Calculated properties

Within rev-vdW-DF2, Bi1 Pd2 Te2 [P6_3/mmc] is found to have a total spin moment of 0.00 μB/formula unit.
Fe1 Mg6 O8 [Fm-3m] was studied in r2SCAN+U, where its total spin moment equals 0.00 μB/formula unit.
Ge1 In3 Sr4 [Pmm2] was studied in DFT-r2SCAN, where its net moment per formula unit equals 0.00 μB.
Th2NiC2 [I4/mmm] was studied in DFT-r2SCAN, where its magnetic moment equals 0.00 μB per formula unit.